Computed values

Within HSE06 hybrid DFT, PbSnTeSe in R3m is found to have a calculated bandgap of 0.43 eV.
Within r²SCAN with HSE06 band edges, the O self-interstitial in lithium niobate-type zinc metagermanate is found to have a N_unpaired (q = +2) of 0.00, a N_unpaired (q = +1) of 1, a N_unpaired (q = 0) of 0.00 and a N_unpaired (q = -2) of 0.00.